{"compound": "Li2ZnGe3", "space_group": "P3m1", "method": "DFT (r2SCAN)", "unit cell volume [Å³]": 102.1, "number of formula units Z": 1}
{"compound": "Fe2Ni2Ir", "space_group": "C2", "method": "DFT (r2SCAN)", "unit cell volume (40 atoms) [Å³]": 480.8, "volume per atom [Å³]": 12.02}
{"compound": "GdHg5", "space_group": "Cmmm", "method": "DFT (r2SCAN)", "unit cell volume (12 atoms) [Å³]": 289.7, "volume per atom [Å³]": 24.14}
{"compound": "BaSr2MoSe6", "space_group": "I4_1/acd", "method": "DFT (r2SCAN)", "unit cell volume (Z = 8) [Å³]": 2514}
{"compound": "IrCo2PdGa4", "space_group": "C2", "method": "SevenNet-0 (machine-learned potential)", "unit cell volume [Å³]": 647.3, "number of atoms in the cell": 48, "volume per atom [Å³]": 13.49}
{"compound": "HfVW", "space_group": "Imma", "method": "DFT-PBE", "unit cell volume [Å³]": 207.8, "number of formula units Z": 4, "volume per atom [Å³]": 17.32}
{"compound": "EuPb2Bi", "space_group": "P4/mmm", "method": "r2SCAN+rVV10", "unit cell volume (Z = 1) [Å³]": 119.4}
{"compound": "Ta2CrC3", "space_group": "Immm", "method": "DFT-PBEsol", "unit cell volume [Å³]": 123.9, "number of formula units Z": 2}
{"compound": "ordered In0.5Al0.5N", "space_group": "P3m1", "method": "RPBE", "unit cell volume [Å³]": 53.78, "number of atoms in the cell": 4}
{"compound": "Ta6In5", "space_group": "P63/mmc", "method": "DFT-PBE", "unit cell volume (22 atoms) [Å³]": 442.2, "volume per atom [Å³]": 20.10}
{"compound": "Sc2AgGa3", "space_group": "P3m1", "method": "r2SCAN+rVV10", "unit cell volume (6 atoms) [Å³]": 108.9}
{"compound": "MgLiP", "space_group": "P-62m", "method": "DFT-PBE", "unit cell volume (9 atoms) [Å³]": 143.1}
{"compound": "Ba3La2Ti2Nb2O15", "space_group": "P-3m1", "method": "DFT (r2SCAN)", "unit cell volume (Z = 1) [Å³]": 322.1}
{"compound": "TiPtCu", "space_group": "P4/nmm", "method": "PET-MAD-S 1.6 (machine-learned potential)", "unit cell volume (6 atoms) [Å³]": 87.86, "volume per atom [Å³]": 14.64}
{"compound": "CsCaClI2", "space_group": "P4/mmm", "method": "DFT-PBE", "unit cell volume (5 atoms) [Å³]": 214.3}
{"compound": "Mg2Pt4Pd2B", "space_group": "I4/mmm", "method": "PET-OMAD-S (machine-learned potential)", "unit cell volume [Å³]": 259.6, "number of atoms in the cell": 18}